Computed values

formula, symmetry, functional, result
titanium monocarbide (TiC), P6_3/mmc, PET-OMAD-S (machine-learned potential), cell volume V 47.84 Å³; number of formula units Z 2
Al1 Sc1 Si1, Cmcm, r²SCAN, volume of the unit cell (12 atoms) 206.2 Å³; volume per atom 17.18 Å³
Lu2 Mg1 O6 Si1, R-3, PBEsol, unit cell volume (hexagonal axes) 302.6 Å³; number of atoms in the cell 30
Ag1 Cs5 Te3, P-62m, PBE, cell volume (9 atoms) 510.2 Å³